Computed values

Task: estimate the DFT-PBE result for ordered W₀.₅Mo₀.₅ [Cmme, #67].
Answer: unit-cell volume (8 atoms) 127.7 Å³ and volume per atom 15.97 Å³

Q: What does PET-OMat-S (machine-learned potential) give for CoPdNi [P3m1]?
A: The unit-cell volume (3 atoms) is 37.59 Å³.

Task: estimate the DFT (LDA) result for SnPd₂Au₂Sb [R3m, #160].
Answer: unit-cell volume (hexagonal axes, Z = 3) 360.3 Å³

Task: estimate the PET-OMAD-S (machine-learned potential) result for rock-salt CsBr [Fm3̄m, #225].
Answer: unit-cell volume 371.4 Å³ and number of formula units Z 4

Task: estimate the DFT-r2SCAN result for MoW₄TaN₆ [P3m1, #156].
Answer: unit-cell volume 143.6 Å³, number of atoms in the cell 12 and volume per atom 11.97 Å³

Task: estimate the DFT (LDA) result for GeBiSbTe₄ [P2, #3].
Answer: unit-cell volume 446.3 Å³ and number of atoms in the cell 14

Task: estimate the SevenNet-0 (machine-learned potential) result for Fe7Co [R-3m].
Answer: unit-cell volume (hexagonal axes, Z = 3) 275.4 Å³

Q: What does DFT-PBEsol give for Ag₄Mg₂Si₂Se₅S₃ [P1, #1]?
A: The unit-cell volume is 368.8 Å³, the number of formula units Z is 1 and the volume per atom is 23.05 Å³.

Task: estimate the PET-MAD-S 1.6 (machine-learned potential) result for SnCuAu₂ [P2₁/m, #11].
Answer: unit-cell volume (8 atoms) 142.7 Å³

Q: What does r2SCAN+SOC give for BiLi₂NaBr₆ [R3̄, #148]?
A: The unit-cell volume (hexagonal axes) is 879.4 Å³ and the number of atoms in the cell is 30.

Task: estimate the PET-OMAD-S (machine-learned potential) result for La₃Li [Pm3̄m, #221].
Answer: unit-cell volume (4 atoms) 123.3 Å³

Task: estimate the DFT-r2SCAN result for Cd6S2Te3Se [Cm].
Answer: unit-cell volume (Z = 2) 736.8 Å³ and volume per atom 30.70 Å³